1. Ag2Cr2O7 (P-1): DFT-r2SCAN formation energy relative to the convex hull 0.0 meV/atom, energy of cohesion 4.34 eV per atom, ρ 4.91 g cm⁻³; vs experiment: density 4.77 g/cm³ (triclinic)